Simulation summary

With HSE06, we obtain for cubic Cd4LaY [No. 216] a softest optical mode frequency at q = 0 (negative if unstable) of 60.83 cm^-1.

With r2SCAN, we obtain for orthorhombic AlBP2 [No. 31] a softest optical mode frequency at q = 0 (negative if unstable) of 111.3 cm^-1, an average κL at 300 K of 69.69 W/m·K and an isotopically pure lattice thermal conductivity κ_pure at 300 K, averaged over x, y and z of 70.61 W/m·K.